## Mo3Sb5Te2 (I4/mmm), interstitial H
r2SCAN+rVV10, against HSE06's band edges results
donor ionization energy: 0.17 eV
acceptor ionization energy ΔEA from the valence band edge: 0.97 eV
min(ET − EV, EC − ET) for the deepest defect level: 0.17 eV
formation energy of H_i⁺ at the VBM: 0.94 eV

## C10H8Cu2N8 (P21/c)
r2SCAN+rVV10 results
formation energy per atom: 0.15 eV/atom

## potassium cuprate(III) (Cmcm)
DFT-r2SCAN results
first-neighbor distance r(Cu–O): 1.82 angstrom
first-neighbor distance r(K–O): 2.66 angstrom

## manganese(III) oxychloride (P21/m)
r2SCAN+U+rVV10 results
Vzz(Mn): 1.27 ×10²¹ V/m²
EFG asymmetry parameter η at the Mn site: 0.38
Mn quadrupolar coupling magnitude: 10.1 MHz
highest zero-field quadrupole resonance frequency of the Mn nuclei: 2.96 MHz
Vzz(O): -5.05 ×10²¹ V/m²
EFG asymmetry parameter η at the O site: 0.64

## NaHg6In (Cmmm)
DFT-r2SCAN results
mercury 5d occupation number per atom: 10
EF-referenced center of mass of the occupied Hg 5d partial DOS: -7.25 eV
indium 5s occupation number per atom: 1.9
EF-referenced center of mass of the occupied In 5s partial DOS: -4.70 eV
indium 5p occupation number per atom: 2.4
EF-referenced center of mass of the occupied In 5p partial DOS: -3.35 eV

## NbSBr (F-43m)
DFT-HSE06 results
size of the largest magnetic moment inside any niobium atomic sphere: 0.42 μ_B

## SnRb2H6 (P-3m1), at the lattice parameters of K2SnH6
DFT-PBEsol results
min. optical phonon freq. at Γ (imag. as negative): 88.02 1/cm

## CdMgTe2 (P-4m2), holes
HSE06 with spin–orbit coupling results
Seebeck coefficient at 300 K and a carrier concentration of 1e+18 cm⁻³: 502 μV/K
Seebeck coefficient at 300 K and a carrier concentration of 1e+19 cm⁻³: 308 μV/K
Seebeck coefficient at 300 K and a carrier concentration of 1e+20 cm⁻³: 135 μV/K
Seebeck coefficient at 300 K and a carrier concentration of 1e+21 cm⁻³: 39 μV/K